Simulation summary

According to DFT-r2SCAN, MgZnS2 (magnesium zinc sulfide) (space group I-42d) has a volume of the unit cell of 337.6 Å³ and a number of atoms in the cell of 16.
At the DFT-PBEsol level, D022 niobium trialuminide shows a volume of the unit cell of 125.2 Å³ and a number of formula units Z of 2.
At the DFT-PBEsol level, L12 Fe3Ge shows a volume of the unit cell (4 atoms) of 46.05 Å³.
At the DFT-PBEsol level, Cs2AgF4 (cesium silver fluoride) (space group Cmce) shows a volume of the unit cell of 579.9 Å³ and a number of formula units Z of 4.
According to PBE+D3(BJ), MgCd2SnO4 (space group Amm2) has a volume of the unit cell of 238.5 Å³, a number of formula units Z of 2 and a volume per atom of 14.91 Å³.
According to DFT-r2SCAN, BaCu8Te6S (space group Pm-3) has a volume of the unit cell (16 atoms) of 346.7 Å³ and a volume per atom of 21.67 Å³.
At the DFT-r2SCAN level, Zr6N (zirconium nitride) (space group P-3m1) shows a volume of the unit cell (Z = 1) of 142.9 Å³.
At the DFT-r2SCAN level, NbSbO4 (space group Cc) shows a volume of the unit cell (Z = 4) of 329.3 Å³.
According to DFT-HSE06, NaSnF2Cl (space group P2_1/m) has a volume of the unit cell (10 atoms) of 197.1 Å³.
According to DFT-PBEsol, LiSbS2 (space group C2/c) has a volume of the unit cell (Z = 4) of 314.9 Å³.
According to DFT-r2SCAN, TiNb3VTe4 (titanium niobium vanadium telluride) (space group Cm) has a volume of the unit cell (Z = 2) of 397.1 Å³.
At the r²SCANh level, CaW2O6 (space group Pnma) shows a volume of the unit cell (Z = 4) of 445.3 Å³ and a volume per atom of 12.37 Å³.
According to DFT-r2SCAN, CoRhCu2Al4 intermetallic (space group Cmm2) has a volume of the unit cell (Z = 2) of 202.9 Å³.
At the DFT-r2SCAN level, Sc3Sn2 intermetallic (space group P4/mbm) shows a volume of the unit cell of 238.4 Å³ and a number of formula units Z of 2.
At the DFT-r2SCAN level, Dy4Mg3Co2 intermetallic (space group P2/m) shows a volume of the unit cell (9 atoms) of 214.3 Å³.
According to DFT-r2SCAN, Ir2Si3Ge (space group Pm) has a volume of the unit cell (6 atoms) of 95.72 Å³ and a volume per atom of 15.95 Å³.
According to DFT-r2SCAN, Gd3Cu4Sn4 intermetallic (space group Immm) has a volume of the unit cell of 460.0 Å³ and a number of formula units Z of 2.
At the SOGGA level, Ru2Ni intermetallic (space group I4/mmm) shows a volume of the unit cell of 74.28 Å³ and a number of formula units Z of 2.
According to DFT-r2SCAN, CeRu6B5 (cerium ruthenium boride) (space group P-6) has a volume of the unit cell of 140.9 Å³ and a number of formula units Z of 1.
According to DFT-PBE, Na2MnVF6 (sodium manganese vanadium fluoride) (space group P2_1/c) has a volume of the unit cell of 258.0 Å³ and a number of atoms in the cell of 20.
At the r²SCAN+rVV10 level, Sc2SiTe4 (space group C2/m) shows a volume of the unit cell of 401.8 Å³ and a number of atoms in the cell of 14.
At the r²SCAN+U level, BaPbCr2O5 (barium lead chromium oxide) (space group P1) shows a volume of the unit cell of 269.8 Å³ and a number of formula units Z of 2.
At the DFT-HSE06 level, Sc2LiAgSe4 (scandium lithium silver selenide) (space group Ima2) shows a volume of the unit cell (Z = 4) of 686.4 Å³.
According to HSEsol, sodium sulfide (space group Pnma) has a volume of the unit cell of 249.1 Å³ and a number of atoms in the cell of 12.
At the DFT-PBE level, Mg2TiSnO6 (magnesium titanium tin oxide) (space group R3) shows a volume of the unit cell (hexagonal axes, 30 atoms) of 334.0 Å³.
At the DFT (LDA) level, full-Heusler Co2FeAl shows a volume of the unit cell of 172.0 Å³, a number of formula units Z of 4 and a volume per atom of 10.75 Å³.
According to DFT-HSE06, LaZnNS (space group R3m) has a volume of the unit cell (hexagonal axes, 12 atoms) of 237.4 Å³.
According to DFT-r2SCAN, FePt5 intermetallic (space group P4/mmm) has a volume of the unit cell (6 atoms) of 89.31 Å³.
According to r²SCAN+rVV10, KCa2YBr8 (potassium calcium yttrium bromide) (space group P2/m) has a volume of the unit cell (12 atoms) of 402.8 Å³.
At the DFT-r2SCAN level, PbBi intermetallic (space group Amm2) shows a volume of the unit cell of 129.6 Å³ and a number of formula units Z of 2.
According to DFT-r2SCAN, ZnGa2TiO6 (zinc gallium titanium oxide) (space group P1) has a volume of the unit cell (Z = 4) of 429.2 Å³ and a volume per atom of 10.73 Å³.
According to DFT-PBEsol, VTaC2 (vanadium tantalum carbide) (space group R-3m) has a volume of the unit cell (hexagonal axes) of 119.4 Å³ and a number of formula units Z of 3.